Cr-Sn compound CrSn2 in Fddd, No. 70 / PBEsol (remark: not the ground state) / total magnetic moment: 2.78 μB/formula unit
wulfenite (PbMoO4) / r2SCAN / M_tot per f.u.: 0.00 Bohr magnetons